- hexagonal CdS, neutral missing Cd atom, 36-site supercell, μ_S at the S-rich limit: PBEsol defect formation enthalpy ΔHf 2.80 eV
- Ba2YFeO6 in Fm-3m, cubic, neutral missing O atom, O-rich growth conditions: r2SCAN defect formation enthalpy ΔHf 2.20 eV
- Ga2Al3As4Sb in Cm, monoclinic, neutral missing As atom (site 2 of 4), supercell size: 30 atoms, reference: pure elements: PBEsol (remark: doubtful: it includes the strain energy of another functional's geometry) defect formation enthalpy ΔHf 3.87 eV
- AlBN2 in P-4m2, tetragonal, neutral missing B atom, supercell size: 64 atoms, reference: pure elements: SevenNet-0 (machine-learned potential) defect formation enthalpy ΔHf 6.00 eV
- ZrHf3O8 in P2/m, neutral O vacancy (site 2 of 4), 24-atom cell, from the pure elements: LDA defect formation enthalpy ΔHf 7.54 eV
- rhombohedral MoB2, neutral missing B atom (site 1 of 2), 24-site supercell, μ_Mo at the Mo-rich limit: PBE defect formation enthalpy ΔHf 2.03 eV
- TaWC in P3m1, trigonal, neutral antisite Ta on the W sublattice, supercell size: 27 atoms, reference: pure elements: PBE (remark: doubtful: it includes the strain energy of another functional's geometry) defect formation enthalpy ΔHf -0.77 eV
- BSb in F-43m, neutral Cu interstitial, 32-atom cell, B-rich: r2SCAN defect formation enthalpy ΔHf 3.01 eV
- TiOsP in P31m, trigonal, neutral missing Os atom, supercell size: 27 atoms, reference: pure elements: r2SCAN defect formation enthalpy ΔHf 0.63 eV
- ZrWS2 in Pmm2, orthorhombic, neutral antisite Zr on the W sublattice, supercell size: 32 atoms, reference: pure elements: revPBE (remark: doubtful: it includes the strain energy of another functional's geometry) defect formation enthalpy ΔHf -3.40 eV
- TaNb3Se8 in P3m1, trigonal, neutral Se self-interstitial, supercell size: 36 atoms, reference: pure elements: MACE-MPA-0 (machine-learned potential) (remark: doubtful: it includes the strain energy of another functional's geometry) defect formation enthalpy ΔHf 2.50 eV
- VNbSe4 in P-6m2, hexagonal, neutral missing Se atom (next to 3 V), supercell size: 24 atoms, reference: pure elements: PBE+D3(BJ) defect formation enthalpy ΔHf 2.06 eV
- SiGe5N8 in I-4, tetragonal, neutral missing Ge atom (site 2 of 2), supercell size: 28 atoms, reference: pure elements: MACE-MPA-0 (machine-learned potential) defect formation enthalpy ΔHf 8.33 eV
- 211 MAX phase V2AlC, neutral missing Al atom, supercell size: 32 atoms, reference: pure elements: r2SCAN (remark: doubtful) defect formation enthalpy ΔHf 3.15 eV
- CuNiO3 in R-3, rhombohedral, neutral missing O atom, O-rich growth conditions: r2SCAN defect formation enthalpy ΔHf 1.65 eV
- TiSn3S6Se2 in Cm, monoclinic, neutral missing Sn atom (next to 5 S and 1 Se), supercell size: 24 atoms, reference: pure elements: PBE defect formation enthalpy ΔHf 1.69 eV